## monoclinic Fr2Np2O7 [C2/m]
DFT (r2SCAN) results
modulus of rigidity (G): 19.0 GPa
Young's modulus E: 50.7 GPa
Poisson's coefficient ν: 0.34
calculated density: 7.75 g/cm³
bulk modulus of elasticity: 42.0 GPa
universal anisotropy index (5G_V/GR + KV/KR − 6): 3.3

## Rb2Ca3Si4Te4O24 [R-3]
r2SCAN+rVV10 results
modulus of rigidity (G): 64 GPa
Young's modulus E: 160 GPa